First-principles data

Nb5Ge in Cmmm, (010) surface, 6.8 Å film; hybrid DFT (HSE06); calculated band gap: 0.00 eV
orthorhombic Sr3Fe2O5 in Immm; hybrid DFT (HSE06); calculated band gap: 2.07 eV
MoRh3Zn2 in P4/mmm; r²SCAN+SOC; calculated band gap: 0.00 eV
LiNbO3-type LiReO3; hybrid DFT (HSE06); calculated band gap: 0.34 eV
RbScS2, (11-20) film, roughly 10 Å in thickness, outermost Rb sites occupied by Cs; HISS; calculated band gap: 3.21 eV
C11H14N2O5 in P21; hybrid DFT (HSE06); calculated band gap: 4.75 eV
orthorhombic Na5AlO4 in Pbca; r²SCAN0; calculated band gap: 5.39 eV
RbYPuCl6 in P-31c; hybrid DFT (HSE06); calculated band gap: 1.78 eV
hexagonal Be4AlHC2O in P6_3mc; hybrid DFT (HSE06); calculated band gap: 2.36 eV
orthorhombic ZrCrFe in Amm2; hybrid DFT (HSE06); calculated band gap: 0.00 eV
rhombohedral PtVS2 in R-3m; hybrid DFT (HSE06); calculated band gap: 0.00 eV
tetragonal InTiIrO6 in P4_2nm; hybrid DFT (HSE06); calculated band gap: 1.53 eV